DFT results

rhombohedral Co₃ZnO₇ (R3̄) was studied in r²SCAN+U, where its electrons per atom (filled shells, Zn 3d) equals 9.9, its band centre from the valence band top (filled shells, Zn 3d) equals -4.51 eV, its electrons per atom (filled shells, Co 3d) equals 6.9, its band centre from the valence band top (filled shells, Co 3d) equals -3.29 eV, its electrons per atom (filled shells, O 2p) equals 4.9 and its band centre from the valence band top (filled shells, O 2p) equals -3.00 eV.
hexagonal AlGaSc₄N₂ (P6̄m2) was studied in DFT-r2SCAN, where its electrons per atom (filled shells, Al 3p) equals 2.4, its band centre from the Fermi level (filled shells, Al 3p) equals -2.02 eV, its electrons per atom (filled shells, N 2p) equals 4.2 and its band centre from the Fermi level (filled shells, N 2p) equals -4.04 eV.
Ba4BiP (P4/mmm) was studied in r²SCAN+rVV10, where its electrons per atom (filled shells, P 3p) equals 4.9 and its band centre from the Fermi level (filled shells, P 3p) equals -2.48 eV.
monoclinic WYB₃ (P2₁/m) was studied in DFT-r2SCAN, where its electrons per atom (filled shells, Y 4d) equals 2.1, its band centre from the Fermi level (filled shells, Y 4d) equals -3.08 eV, its electrons per atom (filled shells, W 5d) equals 4.8, its band centre from the Fermi level (filled shells, W 5d) equals -3.64 eV, its electrons per atom (filled shells, B 2p) equals 2.5 and its band centre from the Fermi level (filled shells, B 2p) equals -5.00 eV.
Within DFT-r2SCAN, LiY3Rh2 (P-3m1) is found to have an electrons per atom (filled shells, Y 4d) of 2.1, a band centre from the Fermi level (filled shells, Y 4d) of -2.01 eV, an electrons per atom (filled shells, Rh 4d) of 8.4 and a band centre from the Fermi level (filled shells, Rh 4d) of -2.49 eV.
Within DFT-r2SCAN, tetragonal PdRuZr₂ (P4/mmm) is found to have an electrons per atom (filled shells, Zr 4d) of 2.9, a band centre from the Fermi level (filled shells, Zr 4d) of -2.80 eV, an electrons per atom (filled shells, Ru 4d) of 7.4, a band centre from the Fermi level (filled shells, Ru 4d) of -2.88 eV, an electrons per atom (filled shells, Pd 4d) of 9.2 and a band centre from the Fermi level (filled shells, Pd 4d) of -3.90 eV.
orthorhombic AlZn₅Ti₆ (Cmmm) was studied in DFT-r2SCAN, where its electrons per atom (filled shells, Ti 3d) equals 3.2, its band centre from the Fermi level (filled shells, Ti 3d) equals -1.56 eV, its electrons per atom (filled shells, Zn 3d) equals 9.9, its band centre from the Fermi level (filled shells, Zn 3d) equals -7.49 eV, its electrons per atom (filled shells, Al 3p) equals 2.9 and its band centre from the Fermi level (filled shells, Al 3p) equals -2.89 eV.
Within DFT-r2SCAN, tetragonal SnAl₄Ag₃Ca₂ (P4̄m2) is found to have an electrons per atom (filled shells, Ag 4d) of 9.8, a band centre from the Fermi level (filled shells, Ag 4d) of -5.61 eV, an electrons per atom (filled shells, Al 3p) of 2.6, a band centre from the Fermi level (filled shells, Al 3p) of -2.72 eV, an electrons per atom (filled shells, Sn 5s) of 1.3 and a band centre from the Fermi level (filled shells, Sn 5s) of -8.04 eV.
monoclinic PtNb₂Te₆ (C2/m) was studied in r²SCAN+rVV10, where its electrons per atom (filled shells, Pt 5d) equals 9.0, its band centre from the Fermi level (filled shells, Pt 5d) equals -3.25 eV, its electrons per atom (filled shells, Nb 4d) equals 4.3, its band centre from the Fermi level (filled shells, Nb 4d) equals -2.58 eV, its electrons per atom (filled shells, Te 5s) equals 1.8 and its band centre from the Fermi level (filled shells, Te 5s) equals -11.44 eV.
tetragonal Pd₉Mn₇ (I4/mmm) was studied in DFT-r2SCAN, where its electrons per atom (filled shells, Mn 3d) equals 5.4, its band centre from the Fermi level (filled shells, Mn 3d) equals -3.27 eV, its electrons per atom (filled shells, Pd 4d) equals 9.4 and its band centre from the Fermi level (filled shells, Pd 4d) equals -3.01 eV.
orthorhombic In₄Se₃S (Pmn2₁) was studied in r²SCAN+rVV10, where its electrons per atom (filled shells, In 5s) equals 1.4, its band centre from the valence band top (filled shells, In 5s) equals -4.11 eV, its electrons per atom (filled shells, In 5p) equals 1.3, its electrons per atom (filled shells, Se 4p) equals 4.5, its band centre from the valence band top (filled shells, Se 4p) equals -2.66 eV and its electrons per atom (filled shells, S 3p) equals 4.7.
Ba3Cu4Ga2 (C2/m) was studied in DFT-r2SCAN, where its electrons per atom (filled shells, Ba 5p) equals 6.0, its band centre from the Fermi level (filled shells, Ba 5p) equals -14.14 eV, its electrons per atom (filled shells, Cu 3d) equals 9.8, its band centre from the Fermi level (filled shells, Cu 3d) equals -3.03 eV, its electrons per atom (filled shells, Ga 4s) equals 1.5 and its band centre from the Fermi level (filled shells, Ga 4s) equals -6.31 eV.